First-principles data

r2SCAN+rVV10 gives Cs2CaCdBi2 in P-4m2, #115 a K0 of 20 GPa.
r²SCAN gives Li2CuNbSe2S2 in Cmm2, #35 a K0 of 16 GPa.
r²SCAN gives AgMgRhF6 in P-31c, #163 a K0 of 57 GPa.
r2SCAN+rVV10 gives CuNiTe2 in P-4m2, #115 a K0 of 40 GPa.
r²SCAN gives Cs2TlBiCl6 in Fm-3m a K0 of 19 GPa.
r2SCAN+D4 gives 1T-hafnium ditelluride a K0 of 24 GPa.
r²SCAN gives RhCu7 in Fm-3m, #225 a K0 of 176 GPa.
r²SCAN predicts that CoPt6Cu in P4/mmm, #123 has a K0 of 244 GPa.
r²SCAN gives Co2Sn3Te3 in R-3, #148 a K0 of 80 GPa.
r2SCAN+U predicts that NiIn2GeO6 in R3, #146 has a K0 of 179 GPa.
r2SCAN+U predicts that Cu2Co(AsO4)2 in P-1, #2 has a K0 of 69 GPa.
PET-OMat-S (machine-learned potential) gives CoTiRhSe4 in Cm, #8 a K0 of 62 GPa.